Computed values

melt-quenched amorphous Si$_{0.73}$Al$_{0.27}$O$_{0.525}$N$_{0.893}$ was studied in r2SCAN+rVV10 (remark: a learned potential made the glass), where its harmonic phonon specific heat at 500 K equals 0.971 J g⁻¹ K⁻¹ and its harmonic phonon specific heat at 600 K equals 1.04 J g⁻¹ K⁻¹. Within MS0, Fe2Co3PtNi2 (Cmmm) is found to have a magnetic moment per atom of 1.64 Bohr magnetons per atom. VCdBr4 (C2/m) was studied in HSE06+D3(BJ), where its direction-averaged hole mass m$_h$ (harmonic mean) equals 2.256 m_e, its G$_{VRH}$ equals 13.18 GPa, its Hill Young's modulus E$_H$ equals 33.78 GPa, its max. atomic spin moment m$_s$ equals 2.710 μ_B and its Poisson's ratio ν$_H$ in the Hill approximation equals 0.281. Within r2SCAN + SOC, tetragonal ScCo$_2$Ga (P4/mmm, tetragonal) is found to have an orbital contribution to the Co magnetic moment with spins oriented along the c axis of 0.046 μ_B and a cobalt orbital moment m$_{orb}$ for S ∥ a of 0.058 μ_B. monoclinic K$_2$MnF$_5$·H$_2$O (P2$_1$/m, monoclinic) was studied in r2SCAN+U, where its energy above the convex hull equals 0.0 meV atom⁻¹ and its density ρ equals 2.79 g/cm^3. Experiment gives it a density of 2.75 g/cm³ (flotation). Within r2SCAN, TaNi3 on SiGe(110) is found to have a γ$_{int}$ of 0.18 J/m^2. rhombohedral SrCu$_4$Sb$_2$ (R$\bar{3}$m, rhombohedral) was studied in HSE06 (remark: without LO-TO splitting), where its top zone-centre optical mode equals 181 cm-1. trigonal ordered ZnSe$_{0.2}$S$_{0.8}$ (P3m1, trigonal) (temperature: 300 K) was studied in r2SCAN, where its median free path of the heat carriers equals 330 nm, its median heat-carrier speed equals 2.4 km/s and its median τ of heat-carrying phonons equals 100 ps.